Computed values

At the r²SCAN level, SrB6 (Pm-3m) shows a volume of the conventional unit cell of 73.62 Å³ and a number of formula units Z of 1.
According to r²SCAN, FeRu3Al4 (Im-3m) has a volume of the conventional unit cell of 209.9 Å³ and a number of formula units Z of 2.
According to PBEsol, ErMg2 (P63/mmc) has a volume of the conventional unit cell of 313.5 Å³, a number of atoms in the cell of 12 and a volume per atom of 26.12 Å³.
At the vdW-DF-cx level, AlB2-type VB2 shows a volume of the conventional unit cell (3 atoms) of 23.10 Å³ and a volume per atom of 7.701 Å³.
According to HSE06, Ca2AuP (Cm) has a volume of the conventional unit cell of 220.6 Å³ and a number of formula units Z of 2.
According to r²SCAN, Hf3Cu2Zn (P4/mmm) (remark: doubtful) has a volume of the conventional unit cell (6 atoms) of 102.4 Å³.
At the r²SCAN level, cristobalite-like BPO4 shows a volume of the conventional unit cell of 126.1 Å³, a number of formula units Z of 2 and a volume per atom of 10.51 Å³.
At the vdW-DF level, Hf3RuCd2 (P4/mmm) shows a volume of the conventional unit cell (6 atoms) of 123.2 Å³.
According to LDA, SnO (P-62m) has a volume of the conventional unit cell of 95.67 Å³, a number of formula units Z of 3 and a volume per atom of 15.94 Å³.
At the r²SCAN level, Mg5ZnO6 (C2/m) shows a volume of the conventional unit cell of 224.6 Å³ and a number of atoms in the cell of 24.
According to r²SCAN, NbW2B3 (Cmcm) has a volume of the conventional unit cell (Z = 4) of 255.8 Å³.
At the rev-vdW-DF2 level, As2SeS2 (Cm) shows a volume of the conventional unit cell (Z = 4) of 446.4 Å³.
At the PET-OMat-S (machine-learned potential) level, Cu2HgSnSSe3 (Aem2) shows a volume of the conventional unit cell of 792.0 Å³, a number of formula units Z of 4 and a volume per atom of 24.75 Å³.
At the PBEsol level, Cu2CdSiTe4 (Ama2) shows a volume of the conventional unit cell (32 atoms) of 877.1 Å³.
At the r2SCAN+rVV10 level, Y2Au2Sn (Immm) shows a volume of the conventional unit cell (Z = 2) of 233.5 Å³.
At the r2SCAN+rVV10 level, LiPtSn (F-43m) shows a volume of the conventional unit cell (12 atoms) of 230.9 Å³ and a volume per atom of 19.24 Å³.
According to HSE06, zircon-type LuAsO4 has a volume of the conventional unit cell of 304.1 Å³, a number of formula units Z of 4 and a volume per atom of 12.67 Å³.
At the PBEsol level, LuMnRh2 (Pmmm) shows a volume of the conventional unit cell (Z = 1) of 63.38 Å³.
At the r2SCAN+rVV10 level, Ga5As3S3 (Pmm2) shows a volume of the conventional unit cell (11 atoms) of 247.3 Å³.
According to LDA, LaClBrI (R3m) has a volume of the conventional unit cell (hexagonal axes, 12 atoms) of 384.0 Å³ and a volume per atom of 32.00 Å³.
At the SevenNet-0 (machine-learned potential) level, CsClF (I4/mmm) shows a volume of the conventional unit cell (12 atoms) of 360.9 Å³.
At the MS2 level, PtAuBi2 (P-3m1) shows a volume of the conventional unit cell of 94.81 Å³ and a number of formula units Z of 1.
At the MACE-MPA-0 (machine-learned potential) level, Pb3Si2C3 (Fmm2) (remark: doubtful: it relaxed to a cell whose proportions differ from the given one's by over 8%) shows a volume of the conventional unit cell (32 atoms) of 655.6 Å³ and a volume per atom of 20.49 Å³.
At the revPBE+D3 level, dolomite CaMg(CO3)2 (R-3) shows a volume of the conventional unit cell (hexagonal axes, Z = 3) of 325.5 Å³ and a volume per atom of 10.85 Å³.
According to PET-OMat-S (machine-learned potential), Co5Al6 (Immm) has a volume of the conventional unit cell of 273.9 Å³, a number of formula units Z of 2 and a volume per atom of 12.45 Å³.
According to PBEsol, LaLuO3 (R-3c) has a volume of the conventional unit cell (hexagonal axes) of 435.7 Å³ and a number of atoms in the cell of 30.
At the SevenNet-0+D3(BJ) (machine-learned potential) level, LaFBr2 (R3m) shows a volume of the conventional unit cell (hexagonal axes) of 316.1 Å³, a number of atoms in the cell of 12 and a volume per atom of 26.34 Å³.
At the r²SCAN level, Mg2Si (Fm-3m) shows a volume of the conventional unit cell (Z = 4) of 254.6 Å³ and a volume per atom of 21.22 Å³.
According to HSE06, NaBeAlP2 (P2/m) has a volume of the conventional unit cell (10 atoms) of 177.8 Å³ and a volume per atom of 17.78 Å³.
At the r2SCAN-L level, MnRhPtZn (F-43m) shows a volume of the conventional unit cell (16 atoms) of 227.6 Å³ and a volume per atom of 14.22 Å³.
According to vdW-DF3-opt2, Ga5P4Sb (I-4m2) has a volume of the conventional unit cell of 439.9 Å³ and a number of formula units Z of 2.
According to PBEsol, Mg6ZnGa (P4/mmm) has a volume of the conventional unit cell (Z = 1) of 158.7 Å³ and a volume per atom of 19.84 Å³.